DFT results

Calculations on Ba6O5Se (C2/m) with DFT (r2SCAN) yield a splitting of the top two valence bands of 0.03 eV.
Calculations on stannite Cu2ZnSiTe4 (I-42m) (at 600 K) with r2SCAN+rVV10 yield a frequency below which phonons contribute 50% of κ<sub>L</sub> of 34 cm-1 and a frequency below which phonons contribute 90% of κ<sub>L</sub> of 77 cm-1.
Calculations on TaNbAl<sub>6</sub> (P4/mmm, no. 123) with DFT (r2SCAN) yield an unscreened intraband plasma energy of 1.76 eV, a lowest of the three principal unscreened plasma energies of 1.68 eV, a lowest plasmon energy of 18.13 eV, an absorptance averaged over the solar spectrum in the opaque limit of 48 %, a light transmittance τ<sub>v</sub> of a 10 nm layer of 16 % and a width of the hyperbolic frequency range of 0.00 eV.
With DFT (r2SCAN), we obtain for Ti4InC2Te (P-6m2) a ⟨q<sub>Bader</sub>⟩(Ti) of 1.50 e, a ⟨q<sub>Bader</sub>⟩(In) of -0.82 e, a ⟨q<sub>Bader</sub>⟩(C) of -2.12 e and a ⟨q<sub>Bader</sub>⟩(Te) of -0.95 e.
With hybrid DFT (HSE06), we obtain for LiHg2CdF8 (P-1) a calculated band gap in one spin channel of 4.24 eV.
With DFT (PBEsol), we obtain for RuNiGe (P4/nmm, no. 129) a ΔE<sub>f</sub> of -0.1 eV per atom.
With Boltzmann equation in r2SCAN, we obtain for CaZnTeS (P3m1) a Wigner coherence term as a fraction of the total lattice thermal conductivity at 300 K (r2SCAN, Boltzmann transport) of 4.39 %, a ratio of maximum to minimum directional lattice thermal conductivity at 300 K from the Boltzmann transport equation with the r2SCAN functional of 3.52, a minimum principal component of κ<sub>ph</sub>(300 K) from the BTE at the r²SCAN level of 0.90 W m⁻¹ K⁻¹, a mean relative phonon linewidth at 300 K (BTE, r2SCAN) of 4.76 % and a r2SCAN direction-averaged lattice thermal conductivity κ<sub>L</sub> at 300 K of 2.41 W m⁻¹ K⁻¹.
With r2SCAN and r2SCAN+rVV10, we obtain for ZrSnTe<sub>4</sub> (Cmc2<sub>1</sub>, no. 36) a low-frequency dielectric constant of 16.